Calculated properties

Task: estimate the DFT (r2SCAN) result for B3 Cs1 F12 Mg1 [R-3].
Answer: conventional cell volume (hexagonal axes, Z = 6) 1648 Å³

Task: estimate the DFT (r2SCAN) result for Hf5 Ir3 Sc2 [P4/mbm].
Answer: conventional cell volume (Z = 2) 411.2 Å³

Task: estimate the DFT (PBEsol) result for La3 O7 Ta1 [C222_1].
Answer: conventional cell volume 655.1 Å³ and number of atoms in the cell 44

Task: estimate the hybrid DFT (HSE06) result for Cu2 S2 Se2 Si1 Zn1 [Fmm2].
Answer: conventional cell volume (Z = 4) 633.5 Å³

Q: What does DFT (PBE) give for Bi6 Ni6 Pd14 Sb1 [R-3]?
A: The conventional cell volume (hexagonal axes, Z = 3) is 1376 Å³.

Task: estimate the PET-MAD-S 1.6 (machine-learned potential) result for As1 Ga2 In1 Sb2 [Cm].
Answer: conventional cell volume 343.1 Å³, number of formula units Z 2 and volume per atom 28.59 Å³

Task: estimate the r²SCAN+rVV10 result for Ge1 Rb1 Se4 Sm1 [P2_12_12_1].
Answer: conventional cell volume 833.3 Å³ and number of atoms in the cell 28

Task: estimate the PET-OMat-S (machine-learned potential) result for Ir1 Pd3 Si4 Zr2 [P-4m2].
Answer: conventional cell volume (10 atoms) 160.8 Å³